Computed values

Bi2Cu(SeO3)4 [P21/c] / DFT (r2SCAN) / energy above the convex hull: 0.0 meV atom⁻¹ / energy of cohesion: 3.76 eV/atom / ρ: 5.66 g cm⁻³ / formation energy per atom including spin-orbit coupling: -0.927 eV/atom
neodymium manganite (NdMnO3) [Pnma, no. 62] / r2SCAN+U (remark: 4f levels left out) / energy above the convex hull: 0.0 meV atom⁻¹ / ρ: 6.80 g cm⁻³ / net magnetisation without the 4f contribution: 4 μB per formula unit